Simulation summary

AlV2O4 (I41/amd), transition: Néel
functional: HSE06 fit to orders
MFA antiferromagnetic ordering temperature T_N by total-energy mapping with the HSE06 hybrid functional: 685 K
Curie-Weiss temperature from HSE06 energy mapping: -886 K
magnon bandwidth from HSE06 energy mapping: 191 meV
magnon speed from a fit to HSE06 energies of magnetic configurations: 42.4 km s⁻¹